First-principles data

## Sr4GeN4 [C2/c, #15]
DFT-r2SCAN results
net moment: 0.00 μB/formula unit

## La2Pt6Si [R-3m]
DFT (LDA) results
total magnetic moment: 0.00 μB/formula unit